{"formula": "BaPbZn2O2S2", "sg": "P3m1, #156", "xc": "vdW-DF-cx", "volume per atom [Å³ per atom]": 20.4}